Simulation summary

According to hybrid DFT (HSE06), monoclinic AgCu₂Fr₃Sb₂ (C2/m, No. 12) has a formation energy per atom of -0.30 eV per atom.